First-principles data

compound, symmetry, case, functional, result
WSn3O8, "P2, monoclinic", -, LDA, theoretical smallest direct gap 1.059 eV
In3AgPt2Y3, "P-62m, hexagonal", -, r2SCAN, formation energy per atom -0.9 eV atom⁻¹
spinel MnO2, -, "double counting: following, kelvin: 600", PBEsol+DMFT at 600 K with no U on the anions, "smaller of the magnetic-ion shares of the valence and conduction band edge states in DMFT, taken as 0 when no gap exists or a wide band sets it 57 %"
AuLi2PSe4, "I-4, tetragonal", -, r2SCAN, ε_∞ (r2SCAN) 6.62
AlMoNbC, "P-6m2, hexagonal", -, SevenNet-0 (machine-learned potential), polycrystalline shear modulus in the Voigt-Reuss-Hill approximation 50.37 GPa; VRH Young's modulus 136.8 GPa; stiffness matrix element C11 238.6 GPa; stiffness matrix element C12 138.0 GPa; stiffness matrix element C13 120.3 GPa; stiffness matrix element C33 218.8 GPa
Li3Tc3Ir4Pd2, P-6m2, -, r2SCAN, formation energy per atom -0.3 eV atom⁻¹
Li2Mn2PN, P4mm, -, r²SCAN+rVV10, magnetic moment per atom 0.0 Bohr magnetons per atom
SnCuThSb, "P4/nmm, tetragonal", -, r²SCAN with spin-orbit coupling, "E_inv (r2SCAN, negative for inverted bands) -1.45 eV"
VUTlO6, "P2_1/c, monoclinic", -, "PET-OMat, harmonic, on a structure that the potential relaxed and DFT didn't", "lowest Γ-point optical phonon frequency from a machine-learned potential (negative if imaginary) 20 cm⁻¹; maximum phonon frequency at Γ from a machine-learned interatomic potential (no NAC) 963 cm⁻¹; lowest phonon frequency at cell-doubling wavevectors from a machine-learning potential (negative if imaginary) 15 cm⁻¹; imaginary soft-mode frequency from an ML potential (most negative value, 0 if none) 0 cm⁻¹; phonon ω_max (MLIP) 974 cm⁻¹; average vibrational frequency calculated with a machine-learned force field 318 cm⁻¹"
AlFe4Ge3, "R3, rhombohedral", -, r2SCAN, formation energy per atom 0.0 eV atom⁻¹
Al3Mo2, "I4/mmm, tetragonal", -, PBEsol, density of states N(E) averaged over approximately E_F ± 0.2 eV 0.551 states/eV per atom; polycrystalline shear modulus in the Voigt-Reuss-Hill approximation 63.97 GPa; VRH Young's modulus 168.2 GPa; stiffness matrix element C11 179.8 GPa; stiffness matrix element C12 147.7 GPa; stiffness matrix element C13 113.7 GPa
WS2, -, "ultrathin sheet, two layers, parallel, S over W", LDA, bilayer binding energy 0.196 J m-2